crystal & symmetry & case & functional & remark & result & experimental value \\
\hline
Ca$_2$NiTeO$_6$ & #14 & - & r2SCAN+U & - & V/N 12 Å³/atom & - \\
alpha-quartz SiO$_2$ & #154 & vacancy–B defect pair (v$_{\mathrm{O}}$–B$_{\mathrm{Si}}$) & DFT (r2SCAN) & - & E(+/0) - E$_{VBM}$ 3.67 eV; E(0/-) - E$_{VBM}$ 4.47 eV & - \\
AgBi3S5 & C2/m & - & DFT (r2SCAN) & - & energy above hull (E$_{hull}$) 0.0 meV per atom; cohesive energy per atom 3.10 eV/atom; D$_{calc}$ 6.60 g/cm^3; ΔE$_f$ with SOC -0.277 eV/atom & density 6.8 g/cm³ (pycnometer), formation enthalpy -323.4 kJ/mol (298 K, EMF) \\
ordered ZnSn$_{0.5}$Ge$_{0.5}$P$_2$ & #82 & (0 0 1) surface, terminated by a half-occupied layer of ZnSn, with 2 P beneath, from the bulk band edges & hybrid DFT (HSE06) & - & CBM depth below vacuum 3.0 eV & - \\
Rb$_3$TbSc$_2$Se$_6$ & #12 & - & r2SCAN+rVV10 shifted to the HSE06 gap & 4f levels left out & theoretical absorption threshold measured from the band-gap energy 0.76 eV; direct-transition absorption onset at α = 10 × 10⁴ cm⁻¹ 3.27 eV; direct optical absorption coefficient α at λ = 589 nm 0.00 per μm; ideal solar cell efficiency for a 0.5 μm thick absorber with direct absorption only 2.3 % & - \\
AgSn$_4$ & #125 & - & DFT (r2SCAN) & - & theoretical VBM–CBM gap 0.0 eV & - \\
W2MoTe6 & P-6m2 & - & r2SCAN+rVV10 & has imaginary modes & min. phonon freq. (imag. as negative) -7 cm⁻¹; maximum phonon frequency 293 cm⁻¹; highest zone-center longitudinal optical phonon frequency 293 cm⁻¹ & - \\
HfCoCuSi$_2$ & #119 & - & r2SCAN+rVV10 & - & formation energy -0.5 eV/atom & - \\
TiNb$_3$Sn$_2$B$_2$ & #156 & - & DFT (r2SCAN) & - & V/N 16 Å³/atom & - \\
Ga substituting for Si at the NiSi$_2$(110)/Si(110) interface & - & 1.59×10¹⁴ per cm² & DFT (r2SCAN) & an idealized interface; this method failed its lab check & electron injection barrier at the contact 0.34 eV; p-type Schottky barrier height 0.44 eV & - \\
Lu$_2$WO$_6$ & #19 & substitutional Mn on the W site (Mn$_{\mathrm{W}}$) & r2SCAN with HSE06 band edges & - & E(+/0) - E$_{VBM}$ 0.94 eV; E$_{CBM}$ - E(+/0) 4.03 eV; E(0/-) - E$_{VBM}$ 1.53 eV; E$_{CBM}$ - E(0/-) 3.43 eV; E(-/2-) - E$_{VBM}$ 1.95 eV; E$_{CBM}$ - E(-/2-) 3.02 eV & - \\
Hg8SeTe7 & R3m & - & MACE-MPA-0 (machine-learned potential) & - & V/N 36 Å³/atom & - \\
ZnO & R3m & +4.5% uniaxial strain along [0001] & Tersoff (force field) & - & strain energy 11.36 meV per atom; uniaxial stress (+ tensile, − compressive) 6.996 GPa & - \\
Na$_4$CuAgP$_2$ & #12 & - & hybrid DFT (HSE06) & - & theoretical VBM–CBM gap 1.4 eV & - \\
Ga$_5$As$_2$PS$_3$ & #25 & - & DFT (r2SCAN) & - & elastic constant C$_{44}$ 30.5 GPa; elastic constant C$_{55}$ 45.2 GPa; elastic constant C$_{66}$ 15.9 GPa & - \\
ordered EuS$_{0.25}$Te$_{0.75}$ & #12 & - & MACE-MPA-0 (machine-learned potential) & - & V/N 32 Å³/atom & - \\
Ba2LaNbO6 & R-3 & +1.6% biaxial strain in the (0001) plane & MACE-MPA-0 (machine-learned potential) & - & strain energy 5.424 meV per atom; ⟨σ$_∥$⟩ (tension positive) 3.241 GPa & - \\
Sc7In & Fm-3m & - & hybrid DFT (HSE06) & - & theoretical VBM–CBM gap 0.0 eV & - \\
Pnma SnSe(100) on Pnma SrCaSi(001) & - & - & r2SCAN+rVV10 & - & work of separation per unit area 0.98 J/m^2; minimum interfacial distance 2.57 Å; potential step due to the interface dipole 1.30 eV & - \\
Ba$_2$CaIrO$_6$ & #225 & - & DFT (r2SCAN) & - & energy above hull (E$_{hull}$) 0.0 meV per atom; cohesive energy per atom 5.43 eV/atom; D$_{calc}$ 6.83 g/cm^3; ΔE$_f$ with SOC -2.401 eV/atom & - \\
CrV(PO$_4$)$_2$F$_2$ & #2 & - & r2SCAN+U & - & elastic constant C$_{11}$ 164 GPa; elastic constant C$_{12}$ 10.4 GPa; elastic constant C$_{13}$ 32.2 GPa; elastic constant C$_{22}$ 156 GPa; elastic constant C$_{23}$ 35.9 GPa; elastic constant C$_{33}$ 152 GPa & - \\
Mg$_3$CrHf$_2$N$_6$ & #12 & - & DFT (r2SCAN) & - & total magnetic moment per atom 0.2 Bohr magnetons per atom & - \\
SrRhCoAs2 & I-4m2 & (100) surface, 7.8 Å film & DFT (PBEsol) & - & specific surface energy 1.0 J/m^2 & - \\
Ga$_2$Al$_2$B$_2$Sb$_5$P & #5 & - & DFT (r2SCAN) & - & D$_{calc}$ 4.984 g/cm^3; average nearest-neighbor distance 2.394 Å; unit cell dimension a 5.690 Å; b lattice parameter 17.59 Å; cell parameter along the c axis 5.693 Å; lattice angle β of the conventional cell 90.53 ° & - \\